{"compound": "GeK₁₀O₁₆P₄", "space_group": "P1", "system": "gap: G0W0", "method": "G0W0 from r2SCAN", "calculated G0W0 direct quasiparticle gap [eV]": 7.27}
{"compound": "K2AgSnBr6", "space_group": "I4/m", "method": "r2SCAN+rVV10", "formation enthalpy [eV/atom]": -1.19}
{"compound": "AgGeP₃Si", "space_group": "Cm", "system": "vacant Ag site", "method": "r2SCAN with HSE06 band edges", "E(0/1-) - E_VBM [eV]": 0.04, "E_CBM - E(0/1-) [eV]": 0.27}
{"compound": "Au₅Cu₄", "space_group": "I4/mmm", "method": "r2SCAN", "bulk modulus B0 [GPa]": 156}